DFT results

CuTi3S6 (space group R-3, #148) / r2SCAN / 450 nm reflectance: 30 % / 550 nm reflectance: 35 % / 633 nm reflectance: 35 % / 650 nm reflectance: 34 %
a-LaAlON (25.5 at.% La, 16.3 at.% Al, 49.5 at.% O and 8.7 at.% N) / r2SCAN+rVV10 (remark: a learned potential made the glass) / high-frequency dielectric constant: 4.14 / static relative permittivity: 22.6